Computed values

According to r2SCAN shifted to the HSE06 gap, VCuF6 (P-1, triclinic) has a n_∞ of 1.75, a high-frequency dielectric constant ε_∞ of 3.05, a n at 589 nm of 1.81, an optical birefringence (λ → ∞) of 0.101, a birefringence (λ = 589 nm) of 0.137 and a V_d of 12.

At the r2SCAN shifted to the HSE06 gap level, CuCeTlS3 (Cmcm, orthorhombic) shows a n_∞ of 2.79, a high-frequency dielectric constant ε_∞ of 7.78, a n at 589 nm of 3.45, an optical birefringence (λ → ∞) of 0.339, a birefringence (λ = 589 nm) of 0.762 and a direct absorption edge (α = 1 μm⁻¹) of 1.68 eV.

At the r2SCAN+rVV10 shifted to the HSE06 gap level, AuCu2CsS2 (C2/m, monoclinic) shows a n_∞ of 2.30, a high-frequency dielectric constant ε_∞ of 5.28, a n at 589 nm of 2.51, an optical birefringence (λ → ∞) of 0.377, a birefringence (λ = 589 nm) of 0.572 and a direct absorption edge (α = 1 μm⁻¹) of 2.86 eV.

At the r2SCAN+U shifted to the HSE06 gap level, GaGeMoO6 (P4_2nm, tetragonal) shows a n_∞ of 2.33, a high-frequency dielectric constant ε_∞ of 5.44, a n at 589 nm of 2.48, an optical birefringence (λ → ∞) of 0.138, a birefringence (λ = 589 nm) of 0.163 and a direct absorption edge (α = 1 μm⁻¹) of 3.15 eV.

At the r2SCAN+U shifted to the HSE06 gap level, Cs3WF8 (I-42m) shows a n_∞ of 1.59, a high-frequency dielectric constant ε_∞ of 2.53, a n at 589 nm of 1.61, an optical birefringence (λ → ∞) of 0.013, a birefringence (λ = 589 nm) of 0.013 and a V_d of 59.

According to r2SCAN shifted to the HSE06 gap, MoCaN3 (C2/m, monoclinic) has a n_∞ of 2.91, a high-frequency dielectric constant ε_∞ of 8.47, a n at 589 nm of 2.82, an optical birefringence (λ → ∞) of 0.772, a birefringence (λ = 589 nm) of 0.664 and a direct absorption edge (α = 1 μm⁻¹) of 1.76 eV.

At the r2SCAN+rVV10 shifted to the HSE06 gap level, Eu2GeI6 (P-31m, trigonal) shows a n_∞ of 2.07, a high-frequency dielectric constant ε_∞ of 4.28, a n at 589 nm of 2.15, an optical birefringence (λ → ∞) of 0.064, a birefringence (λ = 589 nm) of 0.088 and a V_d of 16.

According to r2SCAN+U shifted to the HSE06 gap, 3R-FeAgO2 has a n_∞ of 2.46, a high-frequency dielectric constant ε_∞ of 6.07, a n at 589 nm of 2.66, an optical birefringence (λ → ∞) of 0.107, a birefringence (λ = 589 nm) of 0.154 and a direct absorption edge (α = 1 μm⁻¹) of 2.79 eV.

According to r2SCAN+U shifted to the HSE06 gap, Co3OF5 (P2_1, monoclinic) has a n_∞ of 1.80, a high-frequency dielectric constant ε_∞ of 3.24, a n at 589 nm of 1.90, an optical birefringence (λ → ∞) of 0.162, a birefringence (λ = 589 nm) of 0.254 and a direct absorption edge (α = 1 μm⁻¹) of 2.75 eV.

According to r2SCAN shifted to the HSE06 gap, CaGe2S4 (Pnma, orthorhombic) has a n_∞ of 2.52, a high-frequency dielectric constant ε_∞ of 6.34, a n at 589 nm of 2.73, an optical birefringence (λ → ∞) of 0.128, a birefringence (λ = 589 nm) of 0.146 and a direct absorption edge (α = 1 μm⁻¹) of 2.57 eV.

At the r2SCAN shifted to the HSE06 gap level, MgGd6Si2S14 (P3, trigonal) shows a n_∞ of 2.52, a high-frequency dielectric constant ε_∞ of 6.33, a n at 589 nm of 2.66, an optical birefringence (λ → ∞) of 0.004, a birefringence (λ = 589 nm) of 0.008 and a V_d of 14.

At the r2SCAN shifted to the HSE06 gap level, CoC4N6 (Pnnm) shows a n_∞ of 1.72, a high-frequency dielectric constant ε_∞ of 2.95, a n at 589 nm of 1.75, an optical birefringence (λ → ∞) of 0.496, a birefringence (λ = 589 nm) of 0.524 and a V_d of 35.